Calculated properties

SrRh2P4 (I4/mmm); r2SCAN; cell volume (Z = 2) 256.9 Å³
DyYbHf (P4/nmm, tetragonal); r2SCAN; unit cell volume (6 atoms) 167.9 Å³
ordered InAs0.5Sb0.5 (P3m1, trigonal); SevenNet-l3i5 (machine-learned potential); unit cell volume (4 atoms) 132.0 Å³
Co4Ir5 (Immm); r2SCAN; cell volume (18 atoms) 231.7 Å³
Zn4P2S (P4_2/nmc, tetragonal); r2SCAN+rVV10; unit cell volume 256.6 Å³; number of formula units Z 2
Ba2HoSbO6 (Fm-3m, cubic); PBEsol (remark: not the ground state); volume of the conventional unit cell (40 atoms) 591.2 Å³
Fe2PdPt3 (Fddd, orthorhombic); r2SCAN; unit cell volume (48 atoms) 691.7 Å³; volume per atom 14.41 Å³
SnBrI3 (P2_1, monoclinic); PET-OMAD-S+D3(BJ) (machine-learned potential); unit cell volume 380.8 Å³; number of atoms in the cell 10
Ba3RhCu (P2_1/m, monoclinic); r2SCAN; cell volume V 369.6 Å³; number of formula units Z 2; volume per atom 36.96 Å³
CrOCl (Pmmn, orthorhombic); r2SCAN; unit cell volume (6 atoms) 98.88 Å³
C40 TaGe2; PBEsol; cell volume V (9 atoms) 142.4 Å³; volume per atom 15.82 Å³
Ca2Pt3Au3Al4 (Cmmm, orthorhombic); PBEsol; volume of the conventional unit cell (Z = 2) 436.3 Å³
BaRuP (P4/nmm, tetragonal); PBEsol; cell volume V 157.1 Å³; number of formula units Z 2; volume per atom 26.19 Å³
K2MgSi3O8 (P1, triclinic); r2SCAN; unit cell volume 203.4 Å³; number of atoms in the cell 14
ordered Hf0.5Zr0.5O2 (I4_1/a, tetragonal); PBE; cell volume (24 atoms) 273.3 Å³
Al2B2P3As (P3m1, trigonal); LDA; cell volume V 127.1 Å³; number of formula units Z 1